Calculated properties

Crystal	Space group	Method	Result
tetragonal Mg3Se2S	No. 119	r2SCAN+rVV10	conventional cell volume (12 atoms) 297.7 Å³
cubic MgBaTlLiF6	No. 216	HSE06	conventional cell volume 544.4 Å³; number of formula units Z 4; volume per atom 13.61 Å³
anglesite (lead(II) sulfate)	-	HSE06	conventional cell volume 332.2 Å³; number of atoms in the cell 24
KLaTi2O6	Fm-3m	MACE-MPA-0 (machine-learned potential)	conventional cell volume (Z = 4) 483.5 Å³
tetragonal AlZn3La	No. 107	LDA	conventional cell volume (10 atoms) 186.4 Å³
orthorhombic Ge2SiS6	No. 72	r2SCAN+rVV10	conventional cell volume 911.2 Å³; number of formula units Z 4
monoclinic ordered BeCl1.5I0.5	No. 8	rev-vdW-DF2	conventional cell volume 308.5 Å³; number of atoms in the cell 12
monoclinic In2CaSb	No. 12	LDA	conventional cell volume (8 atoms) 200.5 Å³
MgYSc4	P4/mmm	r2SCAN	conventional cell volume 155.0 Å³; number of formula units Z 1; volume per atom 25.83 Å³
rhombohedral ruthenium aluminide	No. 166	PBEsol	conventional cell volume (hexagonal axes) 79.02 Å³; number of atoms in the cell 6
orthorhombic PdNi3PtY	No. 74	r2SCAN	conventional cell volume 361.6 Å³; number of formula units Z 4
zinc metagermanate ilmenite	-	SevenNet-0 (machine-learned potential)	conventional cell volume (hexagonal axes, Z = 6) 310.5 Å³
tetragonal Bi3Ca4Ba2F2	No. 139	r2SCAN+rVV10	conventional cell volume 647.9 Å³; number of atoms in the cell 22
monoclinic LiNa2Sb3S6	No. 10	PBEsol	conventional cell volume (12 atoms) 249.1 Å³; volume per atom 20.75 Å³
orthorhombic CrV2B	No. 62	PBE	conventional cell volume 175.7 Å³; number of formula units Z 4; volume per atom 10.98 Å³
monoclinic TaNb2TiO8	No. 6	PBE	conventional cell volume (12 atoms) 140.5 Å³